Calculated properties

## Ag3F8(100) slab [P21/c]
r²SCAN results
surface energy γ: 0.30 J m⁻²

## CaCoGe [C2/m], at 6 GPa
HSE results
calculated band-gap energy: 0.00 eV

## C12H32N2O20P4Sn6 [P-1]
r2SCAN+rVV10 results
C24: 15.1 GPa
C25: 6.8 GPa
C26: 11.2 GPa
C34: 3.9 GPa
C35: 0.4 GPa
C36: 3.1 GPa

## KNaTa2O6 [Amm2], +1.5% biaxial strain in the (100) plane
GGA-PBEsol results
remark: doubtful
average in-plane stress (tensile positive): 5.118 GPa